First-principles data

At the DFT-r2SCAN level, BaAu4Ge3 (P4/mmm) shows an electrons per atom (filled shells, Ba 5p) of 6.0, a band centre from the Fermi level (filled shells, Ba 5p) of -13.45 eV, an electrons per atom (filled shells, Au 5d) of 9.7, a band centre from the Fermi level (filled shells, Au 5d) of -4.68 eV, an electrons per atom (filled shells, Ge 4s) of 1.7 and a band centre from the Fermi level (filled shells, Ge 4s) of -8.52 eV.

At the r²SCAN with HSE06 band edges level, an O-site vacancy in columbite titanium(IV) oxide (remark: further charges may be stable) shows a zero phonon line (hole capture at charge +1) of 3.70 eV, a relaxation energy (hole capture at charge +1) of 0.65 eV, a mean phonon energy (hole capture at charge +1) of 83 meV, a lower bound on the Huang Rhys factor (hole capture at charge +1) of 7.7, a classical barrier to nonradiative capture (hole capture at charge +1) of 3.62 eV and an emission peak if radiative (hole capture at charge +1) of 3.06 eV.

According to PET-MAD-S 1.6 (machine-learned potential), Ca₄N₂HCl (R3̄m, No. 166) has a bulk modulus of 47 GPa.

At the r²SCAN+U+rVV10 level, molybdenum(III) bromide (P6₃/mcm, No. 193) shows a largest atomic moment of 2.25 μB, a magnetisation of 0.00 T and a lead of parallel spins over the best other order of -128 meV per magnetic atom.

At the DFT-r2SCAN level, the (001) surface of SnNi₈As₂ (P1̄, No. 2) (12.0-Å-thick slab) shows a mean distance to the nearest neighbour of 2.331 Å, a distance between the film's outermost nuclei of 10.30 Å and a shortest distance between two atoms of 2.274 Å.

At the DFT-r2SCAN level, ScCu4Zn4 (I4/mmm) shows an interband ε2 (0.5 eV) of 73, an interband ε2 (0.75 eV) of 53, an interband ε2 (1 eV) of 39, an interband ε2 (1.25 eV) of 32, an interband ε2 (1.5 eV) of 25 and an interband ε2 (2 eV) of 17.

According to DFT-HSE06, InZnCoZr (F4̄3m, No. 216) (remark: doubtful: it includes the strain energy of another functional's geometry) has a formation energy of -0.07 eV/atom.

At the DFT-HSE06 level, Ta₂Ca₃O₈ (Cmce, No. 64) shows a computed band gap of 6.14 eV.

According to DFT-r2SCAN, Co₂Y₅Sb (Fmmm, No. 69) has a bulk modulus of 61 GPa.

According to r²SCAN+rVV10, Mg₂P₂Se₆ (R3̄, No. 148) has a barrier to sliding of 1.37 meV/Å² and a barrier to sliding, at the harder gap if there are two of 1.37 meV/Å².

According to DFT-r2SCAN, an O–vacancy defect pair (O(S)–V(Mo)) in molybdenite (moly disulfide) (P6₃/mmc, No. 194) has a binding energy (positive if they attract) (O_S(0) + v_Mo(0) → O_S–v_Mo(0)) of 0.29 eV, a binding energy (positive if they attract) (O_S(0) + v_Mo(-1) → O_S–v_Mo(-1)) of 0.37 eV and a binding energy (positive if they attract) (O_S(0) + v_Mo(-2) → O_S–v_Mo(-2)) of 0.36 eV.

According to DFT-r2SCAN, BiSc₆Sb₂As₃ (C2/m, No. 12) has a states at Fermi level with spin-orbit coupling of 0.16 per eV per atom.

At the DFT-r2SCAN level, Pt2Au3 (R-3m) shows a plasma frequency of 6.17 eV, a rms Fermi velocity of 6.11 ×10⁵ m/s, a resistivity times mean free path of 8.87 ×10⁻¹⁶ Ω m², a lowest plasma frequency of 5.60 eV, a highest plasma frequency of 6.43 eV and a resistivity times mean free path along best axis of 7.62 ×10⁻¹⁶ Ω m².

According to DFT-HSE06, Te on Zn's site in Cd3ZnTe4 (P-43m) has a transition level above valence band (+2/+1) of 0.24 eV, a transition level below conduction band (+2/+1) of 1.47 eV, a transition level above valence band (+1/0) of 0.42 eV, a transition level below conduction band (+1/0) of 1.29 eV, a transition level above valence band (0/-1) of 1.47 eV and a transition level below conduction band (0/-1) of 0.24 eV.

At the Meep, on r²SCAN+U with the gap of HSE06 level, fingerite (V₆Cu₁₁O₂₆) shows a wire-grid extinction ratio at 193 nm of 39.1 dB and a wire-grid transmittance at 193 nm of 25 %.

At the r²SCAN+rVV10 level, CuHoBaTe₃ (Cmcm, No. 63) shows a mean Bader basin volume (Ba) of 27.9 Å³, a mean Bader basin volume (Ho) of 16.9 Å³, a mean Bader basin volume (Cu) of 16.2 Å³ and a mean Bader basin volume (Te) of 40.8 Å³.

According to DFT-r2SCAN, the 193Ir Mössbauer spectrum of Hg2IrF8 (C2/m) has an isomer shift against Ir metal (Ir) of -1.62 mm/s.

At the DFT (LDA) level, a neutral Ca-site vacancy in CaBaN₄ (C2, No. 5) (relative to the pure elements, supercell of 24 atoms) (remark: doubtful: it includes the strain energy of another functional's geometry) shows a formation energy of 3.94 eV.

According to r²SCAN+rVV10, Hf₂NpSe₆ (C2/m, No. 12) has a magnetic moment of 0.00 μB/atom.

At the DFT-r2SCAN level, Al₃Ba₂Ge (Pmm2, No. 25) shows a computed band gap of 0.00 eV.

According to DFT-r2SCAN, BaMnFeAs2 (I-4m2) has a bulk over shear modulus of 1.70, a longitudinal sound speed of 4.03 km/s, a transverse sound speed of 2.31 km/s, a mean sound speed of 2.57 km/s, a Debye temperature of 271 K and a minimum lattice thermal conductivity of 0.61 W/(m K).

At the HSE06 + SOC level, electrons in RuSi₄P₄ (P1, No. 1) shows a highest power factor over relaxation time (with a coefficient of at least 100 microvolt per K, 300 K) of 11 ×10¹⁰ W/(m K² s).

At the r²SCAN+rVV10 level, PuBiCl₆ (R3̄, No. 148) shows an energy above hull of 59 meV/atom, a cohesive energy of 3.58 eV/atom, a density of 4.76 g/cm³ and a formation energy with spin-orbit coupling of -1.744 eV/atom.

At the r²SCAN with HSE06 band edges level, a Mg-site vacancy in magnesium orthotellurate (R3̄, No. 148) (at the defect's most favorable μ limit) shows a formation energy with Fermi level in mid gap of 2.96 eV.

At the DFT-HSE06 level, an Al interstitial in Al₂GaN₃ (Cm, No. 8) (remark: further charges may be stable) shows a transition level above valence band (+1/-1) of 4.34 eV and a transition level below conduction band (+1/-1) of 0.35 eV.

At the DFT-r2SCAN level, GaZnCa (P6̄m2, No. 187) shows a mean Bader charge (Ca) of 1.36 e, a mean Bader charge (Zn) of -0.53 e and a mean Bader charge (Ga) of -0.83 e.

According to DFT-PBEsol, InZrSb₂ (Amm2, No. 38) has a formation energy of -0.39 eV/atom.

According to r²SCAN+U, Co3In2O8 (C2/m) has an elastic constant (C46) of -4.9 GPa.

At the DFT-HSE06 level, Nb2CrMo3 (R-3m) shows a volume of 16.1 Å³/atom.

According to DFT-r2SCAN, AlNi₂La₂ (Immm, No. 71) has an interband ε2 (0.5 eV) of 64, an interband ε2 (0.75 eV) of 52, an interband ε2 (1 eV) of 40, an interband ε2 (1.25 eV) of 33, an interband ε2 (1.5 eV) of 29 and an interband ε2 (2 eV) of 22.

According to DFT-r2SCAN, Ga₅InAg₆ (C2/m, No. 12) has a plasma frequency of 7.91 eV, a rms Fermi velocity of 11.8 ×10⁵ m/s, a resistivity times mean free path of 9.74 ×10⁻¹⁶ Ω m², a lowest plasma frequency of 7.00 eV, a highest plasma frequency of 8.45 eV and a resistivity times mean free path along best axis of 8.64 ×10⁻¹⁶ Ω m².

At the DFT-r2SCAN level, GaMnGe (P4/nmm, No. 129) shows a volume of 15.8 Å³/atom.